DFT results

Calculations on monoclinic AcFeHfO₅ (C2/c, #15) with r2SCAN+U shifted to the HSE06 gap yield a threshold energy for direct absorption of 1 per micrometer of 4.51 eV, a theoretical E_onset − E_g of 0.09 eV, a threshold energy for direct absorption of 10 per micrometer of 4.91 eV, a direct contribution to the absorption coefficient at 589 nm of 0.00 per μm and an ideal PCE at 0.5 μm absorber thickness (direct transitions only) of 0.0 %.
With r2SCAN+rVV10, we obtain for trigonal MoAuAsS (P3m1, #156) a heat of formation of -0.44 eV/atom.
Calculations on tetragonal LaCuGeN (P4/nmm, #129) with DFT-r2SCAN yield an average QTAIM charge of La of 1.77 e, an average QTAIM charge of Cu of -0.11 e, an average QTAIM charge of Ge of 0.05 e and an average QTAIM charge of N of -1.71 e.
With DFT-HSE06, we obtain for tetragonal CdPb₄Se₅ (I4/mmm, #139) a theoretical band gap of 0.83 eV.
Calculations on interstitial H in zircon ScVO₄ (at the allowed chemical potentials that minimize its formation energy) with r2SCAN with HSE06 band edges (remark: further charges may be stable) yield a midgap formation energy of 0.10 eV.
Calculations on orthorhombic Sr₂Rh₂Ge (Fdd2, #43) with DFT-r2SCAN yield an ε_2 at 3 eV excluding the intraband (Drude) term of 10 and an ε_2 at 5 eV excluding the intraband (Drude) term of 5.4.
With HSE06+SOC, we obtain for monoclinic Sc₂Se₂S (C2/m, #12) an intrinsic Seebeck coefficient at 900 K of -128 μV K⁻¹.
With r2SCAN+rVV10 with HSE06 band edges, we obtain for the NbSb₂ (201̄) [C2/m]/BaMg₂Sb₂ (101̄1) [P3̄m1] interface (remark: this method failed a lab check: a barrier's change between two metals on one substrate) a Schottky barrier to the conduction band of 0.95 eV and a Schottky barrier to the valence band of 0.21 eV.
Calculations on tetragonal Na₂NiC₆ (P4/mmm, #123) with DFT-HSE06 (remark: without LO-TO splitting) yield a highest-frequency Γ mode without LO–TO splitting of 2107 1/cm.
Calculations on Bi2OF4 (P-1) with r2SCAN+rVV10 yield a bulk modulus B of 55 GPa.
Calculations on Y3CoC4 (C2/m) with DFT-HSE06 yield a mean atomic volume of 14.3 A^3/atom.
With DFT-r2SCAN, we obtain for orthorhombic ScZr₂Rh₅ (Pbam, #55) an optical reflectivity R at 450 nm of 50 %, an optical reflectivity R at 550 nm of 52 %, an optical reflectivity R at 633 nm of 55 % and an optical reflectivity R at 650 nm of 55 %.
With r2SCAN+rVV10, we obtain for triclinic C₆H₄BF₃N₂Se (P1̄, #2) a C 2p PDOS per atom integrated over occupied states of 2.8, a carbon 2p band centre (filled states only, valence band top at zero) of -4.63 eV, a H 1s PDOS per atom integrated over occupied states of 0.7, a hydrogen 1s band centre (filled states only, valence band top at zero) of -5.37 eV, a B 2p PDOS per atom integrated over occupied states of 0.9 and a boron 2p band centre (filled states only, valence band top at zero) of -6.57 eV.
With r2SCAN with HSE06 band edges, we obtain for a B dopant on a Ge site in orthorhombic Ca₂Ge (at the allowed chemical potentials that minimize its formation energy) a midgap formation energy of 1.74 eV.
Calculations on β′-MoO3 (P21/c) with DFT-r2SCAN yield a net spin moment of 0.00 μB/atom.
As measured, C (diamond, Fd-3m) has a cohesive energy of 7.42 eV per atom (Born-Haber cycle). As measured, C (phase not stated) has a density of 3.52 g/cm³ (denser of two forms listed). Calculations on rhombohedral graphite (C) (R-3m) (no spin) with r2SCAN+rVV10 yield a theoretical density of 2.28 g/cm³, an E_coh per atom of 7.71 eV/atom and an electronic DOS g(E_F) of 0.002 per eV per atom.